Computed values

tetragonal Ti-Co-Al compound Ti5Co4Al in No. 123, under biaxial strain of -1% in the (110) plane by PBEsol+DMFT → electronic heat capacity coefficient 51.87 mJ/(mol K²)
trigonal ordered TiVS0.5Se3.5 in No. 156 by PBEsol+DMFT → electronic heat capacity coefficient 17.634 mJ/(mol K²)